Calculations on the GaHf2N(11-20) surface (R-3m) (6.4 Å film) with HSE06 (remark: doubtful: it includes the strain energy of another functional's geometry) yield a surface energy per unit area of 2.02 J/m2.